Calculated properties

formula  space group  system  functional  remark  surface IP [eV]  expt.
KLi3PbO4  P-1  (114) surface, ending in KLi3PbO4 over KLi3PbO4, from the bulk band edges  r²SCAN  -  5.51  -
GdTa3O9  P21/m  (10-1) surface, ending in 2 O over Gd and O, from the bulk band edges  HSE  -  7.05  -
KNaNdNbO5  P4/nmm  (001) surface, ending in half a plane of K over O, from the bulk band edges  r²SCAN  4f levels left out  4.33  -
(11-26)-oriented rhombohedral Li<sub>7</sub>NbO<sub>6</sub> surface  R3  2 O termination above Li<sub>4</sub>NbO, from the bulk band edges  r²SCAN  -  5.38  -
(110)-oriented indium antimonide surface  -  -  r²SCAN+rVV10  -  4.73  surface ionisation energy = 4.84 eV (single crystal, (110) face, 1x1 surface)
(110)-oriented monoclinic Sr<sub>3</sub>PdIrO<sub>6</sub> surface  C2/c  SrO termination above O, from the bulk band edges  HSE  -  4.31  -
(010)-oriented orthorhombic Cs<sub>2</sub>AgVS<sub>4</sub> surface  Fddd  film 7.0 angstroms in thickness  GGA-PBEsol  -  4.40  -
(210)-oriented cubic V<sub>4</sub>SiSe<sub>4</sub>S<sub>4</sub> surface  F-43m  Se (out of VSe) termination above S (out of SeS<sub>2</sub>), V, SeS (out of SeS<sub>2</sub>), V (out of VSe) and Si, from the bulk band edges  HSE  -  5.89  -
Na3CoO3  P-1  (100) surface, ending in Na over Co, from the bulk band edges  r²SCAN+U  -  4.10  -
olivine FePO4  Pnma  (101) surface, ending in 2 O over O, from the bulk band edges  HSE  -  9.23  -
(001)-oriented orthorhombic BaCu<sub>2</sub>O<sub>3</sub> surface  Cmmm  a half-occupied layer of Ba termination above Cu<sub>2</sub>O<sub>3</sub>, from the bulk band edges  HSE  -  2.65  -
Ge3N4  P31c  (0001) surface, ending in 3 N over Ge3N, from the bulk band edges  r²SCAN  -  6.99  -